At the DFT-r2SCAN level, tolovkite (IrSbS) (P2₁3) shows an avg. on-site spring constant k of Ir of 282 N/m, an avg. on-site spring constant k of Sb of 253 N/m and an avg. on-site spring constant k of S of 186 N/m.
At the DFT-r2SCAN level, HgZn3S4 (P-43m) shows an avg. on-site spring constant k of Hg of 84 N/m, an avg. on-site spring constant k of Zn of 102 N/m and an avg. on-site spring constant k of S of 144 N/m.
At the DFT-r2SCAN level, Ag2HfF6 (P-62m) shows an avg. on-site spring constant k of Ag of 57 N/m, an avg. on-site spring constant k of Hf of 408 N/m and an avg. on-site spring constant k of F of 121 N/m.
At the DFT-r2SCAN level, DyCoIn₅ (P4/mmm) shows an avg. on-site spring constant k of Dy of 112 N/m, an avg. on-site spring constant k of Co of 105 N/m and an avg. on-site spring constant k of In of 91 N/m.
According to DFT-r2SCAN, chalcopyrite ZnGeAs2 (I-42d) has an avg. on-site spring constant k of Zn of 107 N/m, an avg. on-site spring constant k of Ge of 186 N/m and an avg. on-site spring constant k of As of 171 N/m.
According to r2SCAN+U+rVV10, cobalt(II) fluorosulfate (P-3) has an avg. on-site spring constant k of Co of 180 N/m, an avg. on-site spring constant k of S of 1303 N/m, an avg. on-site spring constant k of O of 411 N/m and an avg. on-site spring constant k of F of 227 N/m.
According to DFT-r2SCAN, AlTaO4 (P21/c) has an avg. on-site spring constant k of Al of 254 N/m, an avg. on-site spring constant k of Ta of 500 N/m and an avg. on-site spring constant k of O of 257 N/m.
According to DFT-r2SCAN, TiSnGeO₆ (P-31c) has an avg. on-site spring constant k of Ti of 355 N/m, an avg. on-site spring constant k of Sn of 338 N/m, an avg. on-site spring constant k of Ge of 411 N/m and an avg. on-site spring constant k of O of 245 N/m.
At the DFT-r2SCAN level, In3Al5O12 (Ia-3d) shows an avg. on-site spring constant k of In of 204 N/m, an avg. on-site spring constant k of Al of 402 N/m and an avg. on-site spring constant k of O of 259 N/m.
According to r2SCAN+rVV10, Ba₂MgZrSe₅ (Cmc2₁) has an avg. on-site spring constant k of Ba of 72 N/m, an avg. on-site spring constant k of Mg of 103 N/m, an avg. on-site spring constant k of Zr of 120 N/m and an avg. on-site spring constant k of Se of 92 N/m.
At the DFT-r2SCAN level, BiGaO₃ (Pmc2₁) shows an avg. on-site spring constant k of Bi of 197 N/m, an avg. on-site spring constant k of Ga of 290 N/m and an avg. on-site spring constant k of O of 189 N/m.
According to DFT-r2SCAN, zinc indate (Pnma) has an avg. on-site spring constant k of Zn of 211 N/m, an avg. on-site spring constant k of In of 257 N/m and an avg. on-site spring constant k of O of 193 N/m.
At the DFT-r2SCAN level, Co₄Ga₃Al (P4/mmm) shows an avg. on-site spring constant k of Co of 159 N/m, an avg. on-site spring constant k of Ga of 169 N/m and an avg. on-site spring constant k of Al of 172 N/m.
At the r2SCAN+rVV10 level, PBr7 (Pnma) shows an avg. on-site spring constant k of P of 333 N/m and an avg. on-site spring constant k of Br of 78 N/m.
According to r2SCAN+U, MgCoTeO₆ (P-31c) has an avg. on-site spring constant k of Mg of 109 N/m, an avg. on-site spring constant k of Co of 522 N/m, an avg. on-site spring constant k of Te of 687 N/m and an avg. on-site spring constant k of O of 253 N/m.
At the DFT-r2SCAN level, BiNiIO₆ (P-31c) shows an avg. on-site spring constant k of Bi of 136 N/m, an avg. on-site spring constant k of Ni of 225 N/m, an avg. on-site spring constant k of I of 795 N/m and an avg. on-site spring constant k of O of 201 N/m.
According to DFT-r2SCAN, CaTi₂O₅ (Pmmn) has an avg. on-site spring constant k of Ca of 104 N/m, an avg. on-site spring constant k of Ti of 502 N/m and an avg. on-site spring constant k of O of 228 N/m.
According to r2SCAN+U, LiCrW₂O₈ (C2/c) has an avg. on-site spring constant k of Li of 36 N/m, an avg. on-site spring constant k of Cr of 333 N/m, an avg. on-site spring constant k of W of 744 N/m and an avg. on-site spring constant k of O of 271 N/m.
According to DFT-r2SCAN, B2 iron rhodium (Pm-3m) has an avg. on-site spring constant k of Fe of 149 N/m and an avg. on-site spring constant k of Rh of 161 N/m.
According to DFT-r2SCAN, Na2Te2O7 (Imma) has an avg. on-site spring constant k of Na of 44 N/m, an avg. on-site spring constant k of Te of 720 N/m and an avg. on-site spring constant k of O of 238 N/m.
At the r2SCAN+rVV10 level, CuInSnSe₄ (I-4) shows an avg. on-site spring constant k of Cu of 63 N/m, an avg. on-site spring constant k of In of 139 N/m, an avg. on-site spring constant k of Sn of 183 N/m and an avg. on-site spring constant k of Se of 119 N/m.
According to r2SCAN+rVV10, LiCSO3F3 (P21/c) has an avg. on-site spring constant k of Li of 76 N/m, an avg. on-site spring constant k of C of 770 N/m, an avg. on-site spring constant k of S of 1283 N/m, an avg. on-site spring constant k of O of 400 N/m and an avg. on-site spring constant k of F of 282 N/m.
According to r2SCAN+rVV10, triniobium octachloride (P-3m1) has an avg. on-site spring constant k of Nb of 313 N/m and an avg. on-site spring constant k of Cl of 116 N/m.
According to r2SCAN+U, La₂MgMnO₆ (R-3) has an avg. on-site spring constant k of La of 175 N/m, an avg. on-site spring constant k of Mg of 204 N/m, an avg. on-site spring constant k of Mn of 488 N/m and an avg. on-site spring constant k of O of 185 N/m.